Compound	Space group	Method	Bulk elastic modulus [GPa]
Y6Ge2PSe3	C2/m	r²SCAN	76
Zr3O	P63/mmc	r²SCAN	128
dicopper selenide	C2/m	r2SCAN+rVV10	49
Zr4InGeC2	P-6m2	r²SCAN	138
B2NP	P-4m2	LDA	243
TeSe2	R-3m	r2SCAN+rVV10	30
AgCu6	Immm	PBEsol	157
Sc3Fe2Mn6Ni	R-3m	PET-OMat-S (machine-learned potential)	109